{"formula": "VTiF6", "sg": "Fm-3m", "xc": "r²SCAN+U", "mean Bader basin volume V_Bader of Ti [Å³]": 6.7, "mean Bader basin volume V_Bader of V [Å³]": 9.6, "mean Bader basin volume V_Bader of F [Å³]": 15.4}
{"formula": "CrB-type MoB", "case": "biaxially strained by +1% in the (100) plane", "xc": "PBEsol+DMFT", "largest long-lived d-shell local moment in the paramagnetic state [μB]": 0.074, "largest instantaneous d-electron local moment [μB]": 1.719, "QP mass enhancement": 1.088}